Calculated properties

Within r²SCAN, CaPtGa$_2$ [Cmcm, #63] is found to have a DOS at E$_F$ with SOC of 0.41 per eV per atom.

Within r²SCAN, La2InN [Cmcm] is found to have a minimum La–N interatomic distance of 2.55 Å and an In–In nearest-neighbor distance of 3.08 Å.

Within r²SCAN, Ba$_3$CaH$_7$ [Cmcm, #63] is found to have a formation enthalpy of -0.57 eV per atom.

antifluorite magnesium plumbide was studied in GGA-PBEsol, where its a-axis lattice constant equals 6.835 Å. Experiment gives it a = 6.86 Å (300 K).

Within r2SCAN+rVV10, DyGaO3 [Pnma] is found to have an average volume per atom of 10.9 Å^3/atom.

Within r²SCAN, Rh$_2$AgGa$_2$ [P4/mbm, #127] is found to have a Ga NQCC (absolute value) of 17.1 MHz and a highest pure quadrupole resonance frequency of gallium of 9.01 MHz.

Y2ScP3 [P-3m1] was studied in r²SCAN, where its worst-axis ρ$_{0λ}$ equals 74.4 ×10⁻¹⁶ Ω m².

BaPr$_2$Sc$_2$O$_7$ [P4$_2$/mnm, #136] (at 600 K) was studied in r²SCAN, where its a-axis lattice thermal conductivity equals 2.3 W m-1 K-1, its κ$_{lat}$ (b axis) equals 2.3 W m-1 K-1 and its lattice thermal conductivity along the c axis equals 2.3 W m-1 K-1.

Within r²SCAN, Lu$_6$Co$_2$Ga [Immm, #71] is found to have a magnetic moment of 0.00 μB per atom.

YAgOSe [P4/nmm] was studied in MACE-MPA-0 (machine-learned potential), where its bulk elastic modulus equals 63 GPa.

Within r2SCAN+rVV10, cubic RbF(100) deposited on tetragonal Cu$_2$WS$_4$(001) is found to have a work of separation W$_{sep}$ of 0.22 J m-2, a minimum interfacial distance of 3.58 Å and a dipole-induced potential shift at the interface of -0.38 eV.

ZnZr$_8$N$_4$ [I4/m, #87] was studied in r²SCAN, where its principal EFG component V$_{zz}$ at the Zn site equals 1.28 ×10²¹ V/m², its asymmetry parameter η of the Zn EFG tensor equals 0.00, its Zn NQCC (absolute value) equals 3.78 MHz, its highest pure quadrupole resonance frequency of zinc equals 1.13 MHz, its principal EFG component V$_{zz}$ at the N site equals -0.54 ×10²¹ V/m² and its asymmetry parameter η of the N EFG tensor equals 0.44.

Cs$_2$AgBr$_7$ [I4/mmm, #139] was studied in r2SCAN+rVV10, where its mean atoms-in-molecules (AIM) charge on Cs equals 0.87 e, its mean atoms-in-molecules (AIM) charge on Ag equals 0.58 e and its mean atoms-in-molecules (AIM) charge on Br equals -0.33 e.

TiVWCr [F-43m, #216] was studied in r²SCAN, where its absorptive part of the interband relative permittivity at 0.5 eV equals 110, its absorptive part of the interband relative permittivity at 0.75 eV equals 68, its absorptive part of the interband relative permittivity at 1 eV equals 49, its absorptive part of the interband relative permittivity at 1.25 eV equals 27, its absorptive part of the interband relative permittivity at 1.5 eV equals 21 and its absorptive part of the interband relative permittivity at 2 eV equals 23.

K2Cl3F6 [P-1] was studied in r²SCAN, where its minimum Cl–F interatomic distance equals 1.81 Å and its minimum K–F interatomic distance equals 2.67 Å.

A neutral S monovacancy in ordered Sb$_2$Se$_{2.25}$S$_{0.75}$ [P-1, #2] (site 2i at 0.4 0.38 0.05, S-rich) was studied in r2SCAN+rVV10, where its unrelaxed formation energy E$_f$ equals 1.95 eV and its variation of the total magnetic moment equals 0.0 Bohr magnetons.